NaCaOF (P4/mmm, tetragonal) / r2SCAN / hole mass (in the ab plane) 0.90 m_e
lead mercury protactinium bromide PbHgPaBr$_{6}$ (P-31c, trigonal) / r2SCAN+rVV10 / distance to the next valence band of its spin 0.00 eV / distance to the valence top of the other spin 0.57 eV
Mg$_{2}$SnSiN$_{4}$ (I-42m, tetragonal) / r2SCAN / bulk modulus 164 GPa
dicobalt silicide (001) grown on Te$_{2}$SO$_{7}$(110) / r2SCAN+rVV10 / shortest distance across 1.66 Å / interface dipole -1.04 eV
Y$_{2}$Ni$_{15}$Zn$_{2}$ intermetallic (R-3m, rhombohedral) / r2SCAN / states at the Fermi level per eV per atom of its element (Y 4d) 0.29 / states at the Fermi level per eV per atom of its element (Ni 3d) 0.89 / states at the Fermi level per eV per atom of its element (Zn 3d) 0.011
Fr2KLaBr6 (Fm-3m) / r2SCAN+rVV10 shifted to the HSE06 gap / onset of direct absorption at 10 per μm 5.50 eV / direct absorption at 589 nm 0.00 per μm / efficiency of an ideal solar cell 0.5 μm thick by direct absorption 0.0 %
Si2N2O (Cmc21), B on Si's site next to a vacancy of N / r2SCAN (remark: B_Si–v_N(+2) can rearrange into a lower defect; B_Si–v_N can rearrange into a lower defect) / metastable transition level above valence band (+2/+1) 0.41 eV
ZnFeTi(PO$_{4}$)$_{3}$ (R3c, rhombohedral) / r2SCAN+U / energy of formation -2.47 eV per atom